DFT results

When hexagonal Ge1 Ir4 Si1 (#187) is calculated with PET-OMat-S (machine-learned potential), the unit cell volume is 86.18 Å³ and the number of formula units Z is 1.

We ran PET-OMAD-S (machine-learned potential) on tetragonal Al1 As1 In2 P2 (#119) and found that its cell volume V is 293.5 Å³ and its number of atoms in the cell is 12.

We ran HSE06 on tetragonal Mg4 Pd1 Rh1 (#123) and found that its unit cell volume (Z = 1) is 104.9 Å³.

When hexagonal In1 Mg3 Sr1 (#186) is calculated with r²SCAN, the cell volume (30 atoms) is 830.4 Å³.

When FeRhPdCu (F-43m) is calculated with r²SCAN, the cell volume V (Z = 4) is 211.7 Å³ and the volume per atom is 13.23 Å³.

When monoclinic ordered In0.5Ga0.5Te0.5Se0.5 (#10) is calculated with PET-MAD-S 1.6 (machine-learned potential), the unit cell volume is 306.8 Å³ and the number of atoms in the cell is 12.

When EuTa2S6 (P-1) is calculated with r²SCAN, the cell volume is 423.4 Å³ and the number of atoms in the cell is 18.

We ran HSE06 on orthorhombic Cu1 Pt1 W2 (#47) and found that its conventional cell volume (Z = 1) is 58.06 Å³.

When Hf6RuIr5 (P2/m) is calculated with r²SCAN, the cell volume V is 207.6 Å³ and the number of formula units Z is 1.

We ran PET-OMat-S (machine-learned potential) on orthorhombic Ge1 Si1 Zr1 (#22) and found that its unit-cell volume is 421.4 Å³ and its number of atoms in the cell is 24.

When trigonal Mg1 Pb2 S2 Se1 (#164) is calculated with r²SCAN+rVV10, the cell volume is 144.8 Å³ and the number of atoms in the cell is 6.

When trigonal ordered Cs0.5K0.5RbTe (#164) is calculated with PET-OMAD-S+D3(BJ) (machine-learned potential), the cell volume (6 atoms) is 226.3 Å³.

When rhombohedral Mo1 Na4 O8 Y3 (#166) is calculated with r²SCAN+U, the unit cell volume (hexagonal axes) is 636.0 Å³ and the number of atoms in the cell is 48.

When orthorhombic CsPbIBr2 (cesium lead iodide dibromide) (#36) is calculated with GGA-PBEsol, the unit cell volume is 797.8 Å³ and the number of formula units Z is 4.

When NiBr2 (P-3m1) is calculated with LDA, the unit cell volume is 64.31 Å³, the number of formula units Z is 1 and the volume per atom is 21.44 Å³.

When B20 iron monosilicide is calculated with r²SCAN, the unit cell volume is 85.45 Å³ and the number of atoms in the cell is 8.

We ran r²SCAN on monoclinic B1 O4 V1 (#13) and found that its cell volume is 425.9 Å³ and its number of formula units Z is 6.

We ran r²SCAN on BaP4S (P21/m) and found that its volume of the unit cell (Z = 2) is 298.4 Å³.

We ran r²SCAN on hexagonal Hf3 Zr4 (#176) and found that its unit-cell volume is 322.3 Å³ and its number of atoms in the cell is 14.

We ran r²SCAN on triclinic Mg4 N4 Ta1 (#2) and found that its volume of the unit cell (36 atoms) is 421.9 Å³.

When tetragonal CuGaS2 (copper thiogallate) (#123) is calculated with GGA-PBEsol, the unit cell volume is 61.78 Å³, the number of formula units Z is 1 and the volume per atom is 15.45 Å³.

When half-Heusler TiRhSb (#216) is calculated with r²SCAN, the unit cell volume (12 atoms) is 227.5 Å³.

We ran HISS on rhombohedral ordered In0.75Ga0.25As0.25Sb0.75 (#160) and found that its unit cell volume (hexagonal axes) is 747.9 Å³ and its number of atoms in the cell is 24.

When MgCdTi2O6 (R3) is calculated with SevenNet-l3i5 (machine-learned potential), the volume of the conventional unit cell (hexagonal axes) is 340.1 Å³ and the number of formula units Z is 3.